First-principles data

| crystal | symmetry | functional | remark | result |
|---|---|---|---|---|
| NiVTe4 | P2/m | r2SCAN+rVV10 | - | energy above hull 85 meV/atom; cohesive energy 3.62 eV/atom; states at Fermi level 0.34 per eV per atom; unenhanced Sommerfeld coefficient 4.80 mJ/(mol K²); density 6.95 g/cm³; formation energy with spin-orbit coupling -0.313 eV/atom |
| Ni3Sb | Pm-3m, cubic | PBEsol+DMFT | - | electronic heat capacity coefficient γ 15.936 mJ/(mol K²) |
| RuB | Immm, orthorhombic | PBEsol+DMFT | - | electronic heat capacity coefficient γ 1.596 mJ/(mol K²) |
| RuY2Si2 | P4/mbm, tetragonal | PBEsol+DMFT | - | electronic heat capacity coefficient γ 6.325 mJ/(mol K²) |
| Si0.75Mg0.25O1.75 glass | - | r2SCAN+rVV10 | a learned potential made the glass | vibrational entropy at 300 K 1.74 k_B per atom; zero-point energy 98.5 meV/atom |
| VTi3Se6 | R-3, rhombohedral | r²SCAN | - | energy above hull 1 meV/atom; cohesive energy 4.69 eV/atom; states at Fermi level 0.47 per eV per atom; unenhanced Sommerfeld coefficient 11.1 mJ/(mol K²); density 5.39 g/cm³ |
| CaSn7 | Fm-3m | r²SCAN | - | energy above hull 175 meV/atom; cohesive energy 3.14 eV/atom; states at Fermi level 0.36 per eV per atom; unenhanced Sommerfeld coefficient 6.88 mJ/(mol K²); density 6.69 g/cm³; formation energy with spin-orbit coupling -0.026 eV/atom |
| Al4Ni15Sc | P4/mmm, tetragonal | r²SCAN | - | energy above hull 8 meV/atom; cohesive energy 4.82 eV/atom; states at Fermi level 0.55 per eV per atom; unenhanced Sommerfeld coefficient 26.0 mJ/(mol K²); density 7.63 g/cm³ |
| In2FeSe4 | I-42m, tetragonal | r2SCAN+rVV10 | - | isochoric heat capacity (50 K) 67.9 J/(mol K); isochoric heat capacity (100 K) 121.8 J/(mol K); isochoric heat capacity (200 K) 157.5 J/(mol K); isochoric heat capacity (298 K) 166.6 J/(mol K); isochoric heat capacity (600 K) 172.2 J/(mol K); isochoric heat capacity (1000 K) 173.6 J/(mol K) |
| URb2O4 | I4/mmm, tetragonal | r²SCAN | - | vibrational entropy (50 K) 27.3 J/(mol K); vibrational entropy (100 K) 77.7 J/(mol K); vibrational entropy (200 K) 157.5 J/(mol K); vibrational entropy (298 K) 214.2 J/(mol K); vibrational entropy (600 K) 326.9 J/(mol K); vibrational entropy (1000 K) 413.7 J/(mol K) |
| UCa3O6 | R-3, rhombohedral | r²SCAN | - | isochoric heat capacity (50 K) 25 J/(mol K); isochoric heat capacity (100 K) 83 J/(mol K); isochoric heat capacity (200 K) 166 J/(mol K); isochoric heat capacity (298 K) 203 J/(mol K); isochoric heat capacity (600 K) 236 J/(mol K); isochoric heat capacity (1000 K) 244 J/(mol K) |
| Au2AgPd3O6 | P2/m, monoclinic | PBEsol+DMFT | - | electronic heat capacity coefficient γ 13.19 mJ/(mol K²) |